Crystal & Space group & System & Theory & Result \\
\hline
SnLa$_{2}$Se$_{4}$ & I2$_{1}$2$_{1}$2$_{1}$ & - & r2SCAN & clamped-ion dielectric permittivity ε(∞) 10.27 \\
fcc Ir & - & +3% biaxial strain in the (001) plane & r2SCAN & product of resistivity and electron mean free path in the ab plane 3.662 10⁻¹⁶ Ω m²; c-axis resistivity–mean free path product 4.143 10⁻¹⁶ Ω m²; total energy per atom referenced to zero strain 50.35 meV per atom; mean in-plane stress σ$_{∥}$ (positive = tensile) 17.90 GPa \\
GeSSe & - & two-dimensional structure, two layers, turned 180°, Se over Se & r2SCAN+D3(BJ) & interlayer binding energy E$_{b}$ of the two sheets 0.296 J m⁻² \\
InSc$_{2}$BN$_{4}$ & P2/m & - & LDA & enthalpy of formation -1.29 eV/atom \\